Cu2GeS3 (space group Imm2)
functional: r²SCAN
unit-cell volume (Z = 2): 219.6 Å³